First-principles data

Formula	Space group	Theory	Result
BiFeO3	R-3c, No. 167	r2SCAN	conventional cell volume (hexagonal axes, 30 atoms) 360.9 Å³
ZnGaAlO4	Imma, No. 74	HSE06	cell volume V (28 atoms) 276.6 Å³
rock-salt PbSe	-	vdW-DF3-opt2	unit cell volume 233.0 Å³; number of formula units Z 4; volume per atom 29.13 Å³
Hf4GeSi	P4/mcc, No. 124	PET-OMat-S (machine-learned potential)	unit cell volume 229.0 Å³; number of formula units Z 2; volume per atom 19.08 Å³
GeTeSe	P21/m	vdW-DF-cx	unit cell volume 156.1 Å³; number of atoms in the cell 6
Au3BiTe4	I4/mmm, No. 139	PET-MAD-S 1.6 (machine-learned potential)	volume of the unit cell 425.9 Å³; number of formula units Z 2; volume per atom 26.62 Å³
KTaCl2F4	P42/mcm, No. 132	r2SCAN	unit-cell volume 344.8 Å³; number of formula units Z 2; volume per atom 21.55 Å³
MnO2	Pnnm, No. 58	PBEsol	conventional cell volume 54.18 Å³; number of formula units Z 2; volume per atom 9.030 Å³
La3AsS6	Cmc21, No. 36	r²SCAN+rVV10	conventional cell volume (40 atoms) 1082 Å³
Ag3PS4	I-42m, No. 121	SCAN+rVV10	unit cell volume (Z = 2) 337.9 Å³
GaB4N4Sb	Imm2, No. 44	r²SCAN+SOC	cell volume 186.2 Å³; number of formula units Z 2; volume per atom 9.312 Å³
NbCr	Pm-3m, No. 221	MACE-MPA-0 (machine-learned potential)	cell volume V (Z = 1) 30.17 Å³